Computed values

- ABW-type CsAlSiO4: r2SCAN cesium phonon band centre 59 cm⁻¹, aluminum phonon band centre 499 cm⁻¹, silicon phonon band centre 605 cm⁻¹, oxygen phonon band centre 489 cm⁻¹
- Li2HfCl6 in R-3, two-dimensional crystal, number of layers: 2: HSE06+D3 energy of cleavage 0.16 J m-2
- TaMo5 in P-3m1, (11-20) surface, thickness t = 6.7 Å: HSE06 calculated band-gap energy 0.00 eV
- SrNiSe3 in P6_3mc: PBEsol calculated band-gap energy 0.00 eV
- Ba2SbAt in R-3m: r2SCAN+rVV10 average Bader volume of Ba 31.7 Å3, average Bader volume of Sb 60.3 Å3, average Bader volume of At 62.6 Å3
- TaVGe in P4/nmm: r2SCAN PDOS(E_F) of tantalum 5d orbitals per eV per atom of Ta 0.66, PDOS(E_F) of vanadium 3d orbitals per eV per atom of V 0.55, PDOS(E_F) of germanium 4s orbitals per eV per atom of Ge 0.010, PDOS(E_F) of germanium 4p orbitals per eV per atom of Ge 0.11
- Ba2V2O7 in C2/m: r2SCAN principal EFG component V_zz at the Ba site 11.2 ×10²¹ V/m², barium electric field gradient (EFG) asymmetry parameter 0.76, Ba NQCC (absolute value) 63.7 MHz, highest zero-field quadrupole resonance frequency of the Ba nuclei 34.8 MHz, principal EFG component V_zz at the V site 2.81 ×10²¹ V/m², vanadium electric field gradient (EFG) asymmetry parameter 0.10
- PbIn2UBr8 in P-1: r2SCAN+U shifted to the HSE06 gap long-wavelength limit of the optical refractive index n_∞ 2.01, optical permittivity ε_opt 4.05, refractive index at 589 nm 2.19, Δn(λ → ∞) 0.141, optical birefringence at 589 nm 0.355, direct absorption onset at α = 1 μm⁻¹ 2.15 eV
- Si(111)/CaIr2P2(0001): r2SCAN+rVV10 separation work 2.89 J m-2, shortest interfacial contact distance 2.28 Å
- KTlMgBr4 in P2_1/m: r2SCAN+rVV10 enthalpy of formation -1.54 eV per atom
- Y6GaTe3S2 in C2/m: r2SCAN+rVV10 occupation n_4d per Y atom 2.1, occupied Y 4d band center relative to the Fermi level -3.22 eV, occupation n_4s per Ga atom 1.2, occupied Ga 4s band center relative to the Fermi level -6.36 eV, occupation n_4p per Ga atom 2.6, occupied Ga 4p band center relative to the Fermi level -1.44 eV
- MgCdSi2P4 in I-4, Li_{Cd}: r2SCAN with HSE06 band edges (remark: further charges may be stable) transition level ε(0/-) measured from the VBM 0.30 eV, transition level ε(0/-) measured down from the CBM 1.82 eV
- CuAl in Pnma, constrained to the AuAl lattice: r2SCAN lowest q = 0 optical phonon frequency ν_opt (minus sign if imaginary) 49.65 cm⁻¹
- LaCuSnS3 in P2_1/m: r2SCAN m_e* (DOS) 1.0 m₀, electron effective density of states (Nc) at room temperature 2.6e+19 per cm³, energy offset of the second conduction band from the first 0.46 eV, m_h* 0.94 m₀, density of states effective mass of holes 2.0 m₀, effective density of states in the valence band at room temperature 7.3e+19 per cm³
- MgCu8Zn2 in Immm: r2SCAN real part of the dielectric constant at a wavelength of 633 nm -18, ε″(633 nm) 5.3
- Y5AgAu2 in I4/mcm: r2SCAN total spin moment M_spin with spin–orbit coupling (SOC) 0.78 μB per formula unit
- CoN2F2 in P-3m1: r2SCAN+rVV10 principal EFG component V_zz at the Co site 9.10 ×10²¹ V/m², cobalt electric field gradient (EFG) asymmetry parameter 0.01, Co NQCC (absolute value) 92.4 MHz, highest zero-field quadrupole resonance frequency of the Co nuclei 19.8 MHz, principal EFG component V_zz at the N site -11.5 ×10²¹ V/m², nitrogen electric field gradient (EFG) asymmetry parameter 0.00
- CaMg2MoN4 in Pmn2_1: r2SCAN energy offset between the first and second valence bands 0.01 eV
- LaCoNiP2 in I-4m2, +1% biaxial strain in the (001) plane: PBEsol+DMFT largest paramagnetic-state d-shell local moment at long times 0.443 Bohr magnetons, largest instantaneous d-shell magnetic moment 1.441 Bohr magnetons, effective mass enhancement 1.439
- SrCaO2 in R-3m: r2SCAN NN Ca–O separation 2.44 Å, NN Sr–O separation 2.54 Å
- Hf5Ga2Sb in I4/mcm: r2SCAN calculated band-gap energy 0.00 eV
- MoPd2 in I4/mmm, neutral O_{i}, supercell size: 27 atoms: LDA+U density of electronic states g(E) within roughly 0.4 eV on either side of the Fermi level 0.782 states/eV per atom
- amorphous Al54Si46 oxide: r2SCAN (remark: a learned potential made the glass) calculated band gap E_g including band-tail states 4.507 eV
- Mn2As2O7 in C2/m: PBEsol (remark: not the ground state) lowest q = 0 optical phonon frequency ν_opt (minus sign if imaginary) -85.52 cm⁻¹